When Hg7Cu (space group Cmmm) is calculated with DFT (PBEsol) (remark: without LO-TO splitting), the top zone-centre optical mode is 137 1/cm.